Calculated properties

When A15 trichromium silicide is calculated with r2SCAN+rVV10, the volume of the unit cell (Z = 2) is 90.56 Å³.
We ran DFT-PBE on silicon carbide in P-6m2 and found that its conventional cell volume (Z = 2) is 44.31 Å³.
We ran r2SCAN+U on manganese niobium oxide (Mn3NbO8) in Cc and found that its unit-cell volume is 536.6 Å³ and its number of formula units Z is 4.
We ran DFT (r2SCAN) on H-lanthanum borate and found that its cell volume V is 128.6 Å³ and its number of atoms in the cell is 10.
We ran PET-OMat-S (machine-learned potential) on WC-type NbN in P-6m2 and found that its cell volume (Z = 1) is 22.22 Å³.
When InGaSc2N4 in P3m1 is calculated with PET-OMAD-S (machine-learned potential), the cell volume (8 atoms) is 110.2 Å³.
We ran DFT-PBEsol on Fr4HgP2 in C2/m (remark: doubtful: it relaxed to a cell whose proportions differ from the given one's by over 8%) and found that its conventional cell volume (14 atoms) is 625.9 Å³.
When antiperovskite NSbSr3 is calculated with WC, the volume of the unit cell is 135.9 Å³, the number of atoms in the cell is 5 and the volume per atom is 27.18 Å³.
We ran DFT (r2SCAN) on iron copper germanide (Fe2CuGe) in P6_3/mcm and found that its unit cell volume (Z = 6) is 296.9 Å³.
When ThMgNi4 in F-43m is calculated with DFT (r2SCAN), the unit cell volume is 349.7 Å³ and the number of atoms in the cell is 24.
When AgCu7P8N16 in I-4 is calculated with B3LYP, the unit cell volume is 647.0 Å³ and the number of formula units Z is 2.
We ran DFT (r2SCAN) on calcium scandium indium oxide (Ca2ScIn3O8) in Cm and found that its unit-cell volume is 348.5 Å³ and its number of atoms in the cell is 28.
When As2Cl2Zn in R-3m is calculated with rev-vdW-DF2, the volume of the unit cell (hexagonal axes) is 354.9 Å³ and the number of formula units Z is 3.
We ran r2SCAN+rVV10 on Cr2InAs3 in Pmm2 and found that its volume of the unit cell is 842.1 Å³, its number of formula units Z is 7 and its volume per atom is 20.05 Å³.
When magnesium zinc oxide (MgZnO2) in P-4m2 is calculated with DFT-PBE, the unit cell volume is 49.07 Å³ and the number of formula units Z is 1.
When Ag2OF in C2/m is calculated with DFT (r2SCAN), the conventional cell volume is 223.7 Å³ and the number of formula units Z is 4.
When GaInLi2Mg2O6 in C2 is calculated with SG4, the unit cell volume is 229.2 Å³ and the number of atoms in the cell is 24.
We ran DFT (r2SCAN) on As2Mg2O5 in P-1 and found that its unit-cell volume is 472.3 Å³ and its number of formula units Z is 4.
We ran SevenNet-l3i5 (machine-learned potential) on tin hafnium oxide (SnHf2O6) in C222 and found that its volume of the conventional unit cell (Z = 2) is 449.2 Å³ and its volume per atom is 24.96 Å³.
When rubidium potassium vanadium chloride (Rb2KVCl5) in P4/mmm is calculated with r2SCAN+rVV10, the volume of the unit cell is 262.2 Å³ and the number of formula units Z is 1.
We ran hybrid DFT (HSE06) on LaCuAuGa2 intermetallic in I-4m2 and found that its volume of the unit cell is 199.8 Å³ and its number of atoms in the cell is 10.
When magnesium zinc selenide (MgZnSe2) in R3m is calculated with DFT (r2SCAN), the cell volume (hexagonal axes) is 293.8 Å³ and the number of atoms in the cell is 12.
We ran DFT-PBEsol on CrTiN2 in P4/mmm and found that its unit cell volume is 35.72 Å³ and its number of atoms in the cell is 4.
When Pt2Se4Te2Zr in Cm is calculated with rev-vdW-DF2, the volume of the conventional unit cell (Z = 2) is 434.5 Å³.